Compound	Symmetry	Theory	Result
Te5S	P1	rVV10	conventional cell volume 201.2 Å³; number of atoms in the cell 6
Pd₄Si₄Zr₃	Immm, orthorhombic	r2SCAN	cell volume (Z = 2) 355.1 Å³; volume per atom 16.14 Å³
Sb₄Te₇Zn	P3̄m1, trigonal	vdW-DF3-opt2	cell volume (Z = 1) 371.3 Å³; volume per atom 30.94 Å³
Mg₂SSe	P3m1, trigonal	PBE	unit cell volume 99.61 Å³; number of formula units Z 1; volume per atom 24.90 Å³
S₈Y₇	Fm3̄m, cubic	r2SCAN	unit-cell volume 1343 Å³; number of formula units Z 4
F₈Pu₂U	C2/m, monoclinic	r2SCAN+U	cell volume V 402.2 Å³; number of formula units Z 2
AsAu₂Ba₂BiP₂Pt₂	P4mm, tetragonal	r2SCAN	conventional cell volume (Z = 1) 223.4 Å³
Fe₃La₂Ru₃Si₄	P2/m, monoclinic	PBE	unit cell volume 191.0 Å³; number of formula units Z 1